DFT results

Calculations on SrBiO3 (R3) with r²SCAN yield a calculated smallest valence-to-conduction band separation at the same k-point of 2.18 eV and a calculated SOC-corrected band gap of 2.11 eV. With HSE, we obtain for Np3O8F2 (P-1) a calculated smallest valence-to-conduction band separation at the same k-point of 3.38 eV. Calculations on RbSe3S (P-1) with HSE yield a calculated smallest valence-to-conduction band separation at the same k-point of 0.86 eV and a calculated SOC-corrected band gap of 0.48 eV. With HSE, we obtain for CoFe(PO4)2 (P1) a calculated smallest valence-to-conduction band separation at the same k-point of 1.79 eV. Calculations on auerbakhite (Tl2MnAs2S5) with HSE yield a calculated smallest valence-to-conduction band separation at the same k-point of 2.52 eV and a calculated SOC-corrected band gap of 2.32 eV. With HSE, we obtain for Mg3TeO6 (R-3) a calculated smallest valence-to-conduction band separation at the same k-point of 5.34 eV. Calculations on TlSO2Cl (P21) with HSE yield a calculated smallest valence-to-conduction band separation at the same k-point of 3.58 eV, a calculated SOC-corrected band gap of 3.43 eV and a calculated minimum vertical band gap in the presence of SOC of 3.50 eV. With r²SCAN, we obtain for MnCm6Si2S14 (P3) a calculated smallest valence-to-conduction band separation at the same k-point of 1.80 eV. With HSE, we obtain for Cu2InAlTe4 (I-42m) a calculated smallest valence-to-conduction band separation at the same k-point of 1.21 eV, a calculated SOC-corrected band gap of 0.97 eV and a calculated minimum vertical band gap in the presence of SOC of 0.97 eV. Experimentally, RbPb2Cl5 (P21/c) has a band gap of 4.83 eV (monoclinic). With rVV10, we obtain for RbPb2Cl5 (P21/c) a calculated smallest valence-to-conduction band separation at the same k-point of 3.61 eV. Calculations on CeCl3·7H2O (P-1) with HSE yield a calculated smallest valence-to-conduction band separation at the same k-point of 4.76 eV. With r²SCAN, we obtain for Fr2RbGaF6 (Fm-3m) a calculated smallest valence-to-conduction band separation at the same k-point of 6.83 eV, a calculated SOC-corrected band gap of 6.74 eV and a calculated minimum vertical band gap in the presence of SOC of 6.80 eV. Calculations on CsBiHgCl6 (P312) with HSE yield a calculated smallest valence-to-conduction band separation at the same k-point of 4.33 eV, a calculated SOC-corrected band gap of 3.87 eV and a calculated minimum vertical band gap in the presence of SOC of 3.87 eV. With HSE, we obtain for Am2O2(CO3) (Cmcm) a calculated smallest valence-to-conduction band separation at the same k-point of 2.93 eV. With r²SCAN, we obtain for CuRhS2 (R3m) a calculated smallest valence-to-conduction band separation at the same k-point of 0.77 eV. Calculations on Cs2Bi2ZnSe5 (Pnma) with HSE yield a calculated smallest valence-to-conduction band separation at the same k-point of 2.12 eV, a calculated SOC-corrected band gap of 1.40 eV and a calculated minimum vertical band gap in the presence of SOC of 1.47 eV. Experiment gives BiOCl (P4/nmm) a smallest direct gap of 3.5 eV (298 K, optical absorption). With r2SCANh, we obtain for tetragonal bismuth oxychloride (P4/nmm) a calculated smallest valence-to-conduction band separation at the same k-point of 4.12 eV. With HSE, we obtain for KCr(PO4)F (Pna21) a calculated smallest valence-to-conduction band separation at the same k-point of 4.46 eV. Calculations on SrBiF5 (Pbcm) with HSE yield a calculated smallest valence-to-conduction band separation at the same k-point of 6.92 eV, a calculated SOC-corrected band gap of 6.28 eV and a calculated minimum vertical band gap in the presence of SOC of 6.31 eV. Calculations on ZrMo6O20 (C2/m) with rev-vdW-DF2 yield a calculated smallest valence-to-conduction band separation at the same k-point of 1.67 eV. With HSE, we obtain for Sc2Se2S (C2/m) a calculated smallest valence-to-conduction band separation at the same k-point of 2.37 eV, a calculated SOC-corrected band gap of 1.41 eV and a calculated minimum vertical band gap in the presence of SOC of 2.34 eV. With HSE, we obtain for C10H9BrO3 (P21) a calculated smallest valence-to-conduction band separation at the same k-point of 4.54 eV and a calculated SOC-corrected band gap of 4.42 eV. Calculations on BaTaSbO6 (P312) with HSE yield a calculated smallest valence-to-conduction band separation at the same k-point of 4.51 eV and a calculated SOC-corrected band gap of 4.49 eV. With HSE, we obtain for Sr2MnS2F2 (P-4m2) a calculated smallest valence-to-conduction band separation at the same k-point of 3.98 eV.